compound & space group & functional & cell volume V [Å³] & number of formula units Z \\
\hline
Nb2TaMo & Cmm2 & MS-PBEl & 137.6 & 2 \\